Computed values

DFT (r2SCAN) run on K3Gd(BH4)6 in P21/c, no. 14 (remark: without LO-TO splitting) finished: highest Γ-point phonon frequency = 2503 cm⁻¹
DFT (r2SCAN) run on TlBe2F5 in C2/c (remark: has imaginary modes; without LO-TO splitting) finished: highest Γ-point phonon frequency = 1017 cm⁻¹
DFT (r2SCAN) run on Ag2InAsS4 in P1 (remark: without LO-TO splitting) finished: highest Γ-point phonon frequency = 341 cm⁻¹
DFT (LDA) run on GeBi2Se4 in R-3m (remark: without LO-TO splitting) finished: highest Γ-point phonon frequency = 187 cm⁻¹
PET-OMat-S (machine-learned potential) run on AgCdGaSe3 in Cm, on the lattice of AgCdInSe3 (remark: without LO-TO splitting) finished: highest Γ-point phonon frequency = 224 cm⁻¹
DFT (r2SCAN) run on La2ScAlS6 in P21/c, no. 14 (remark: without LO-TO splitting) finished: highest Γ-point phonon frequency = 359 cm⁻¹
DFT (r2SCAN) run on MgY4Se7 in Cm, +3% uniaxial strain along [010], other dimensions held (remark: doubtful: this method may have relaxed the cell to another structure than the given one; without LO-TO splitting) finished: highest Γ-point phonon frequency = 243 cm⁻¹
DFT (r2SCAN) run on Sc4Zr3O12 in P1 (remark: without LO-TO splitting) finished: highest Γ-point phonon frequency = 759 cm⁻¹
SevenNet-l3i5 (machine-learned potential) run on PtNi4Al5 in P4/m, no. 83 (remark: without LO-TO splitting) finished: highest Γ-point phonon frequency = 358 cm⁻¹
hybrid DFT (HSE06) run on Hf5Pd in P4/mmm, no. 123 (remark: without LO-TO splitting) finished: highest Γ-point phonon frequency = 146 cm⁻¹
DFT (LDA) run on ordered AlP0.5As0.5 in R3m, no. 160 (remark: without LO-TO splitting) finished: highest Γ-point phonon frequency = 427 cm⁻¹
DFT (LDA) run on CaIrB in P-6m2, no. 187 (remark: without LO-TO splitting) finished: highest Γ-point phonon frequency = 680 cm⁻¹
DFT (r2SCAN) run on Fe2CuAl3 in P4/mmm, no. 123, -0.75% [110] uniaxial strain (remark: without LO-TO splitting) finished: highest Γ-point phonon frequency = 378 cm⁻¹
DFT (r2SCAN) run on MgRh2NiC in P4/mmm (remark: without LO-TO splitting) finished: highest Γ-point phonon frequency = 531 cm⁻¹
DFT-PBEsol run on GdCuO2 in P63/mmc (remark: without LO-TO splitting) finished: highest Γ-point phonon frequency = 721 cm⁻¹
DFT-PBEsol run on Ca2AuCu in Fm-3m, no. 225 (remark: without LO-TO splitting) finished: highest Γ-point phonon frequency = 212 cm⁻¹
DFT-PBEsol run on VCo3Zn2 in P4/mmm, no. 123 (remark: without LO-TO splitting) finished: highest Γ-point phonon frequency = 298 cm⁻¹
DFT (r2SCAN) run on Ga8As7N in F-43m, no. 216 (remark: without LO-TO splitting) finished: highest Γ-point phonon frequency = 397 cm⁻¹
DFT-PBEsol run on LaAuZn2Ga in Imm2 (remark: without LO-TO splitting) finished: highest Γ-point phonon frequency = 224 cm⁻¹
DFT (r2SCAN) run on MgBeSi2P4 in I-4, no. 82 (remark: without LO-TO splitting) finished: highest Γ-point phonon frequency = 519 cm⁻¹
PET-OMAD-S (machine-learned potential) run on TaCu3 in Fm-3m, no. 225 (remark: without LO-TO splitting) finished: highest Γ-point phonon frequency = 219 cm⁻¹
DFT-PBEsol run on NaMgAs in R-3m (remark: without LO-TO splitting) finished: highest Γ-point phonon frequency = 278 cm⁻¹
DFT (r2SCAN) run on ZnGaAsS in R3m, no. 160 (remark: without LO-TO splitting) finished: highest Γ-point phonon frequency = 308 cm⁻¹
DFT-PBEsol run on Hg2ZnSeTe2 in Imm2, no. 44, under 3 GPa pressure (remark: without LO-TO splitting) finished: highest Γ-point phonon frequency = 201 cm⁻¹